RbCoCl3 in No. 221; r2SCAN; net magnetic moment: 0.00 μB per atom
LuCo2Be2 in I4/mmm; PBE; net magnetic moment: 0.00 μB per atom